{"compound": "HfZrO4", "space_group": "No. 7", "system": "complex formed by an Al-on-Zr substitution and a Ti-on-Hf substitution, ordered alloy", "method": "HSE06", "acceptor ionization energy (0/-1) [eV]": 0.96, "E_CBM - E(0/-1) [eV]": 4.62, "E(-1/-2) - E_VBM [eV]": 3.95, "E_CBM - E(-1/-2) [eV]": 1.63, "E(-2/-3) - E_VBM [eV]": 5.19, "E_CBM - E(-2/-3) [eV]": 0.39}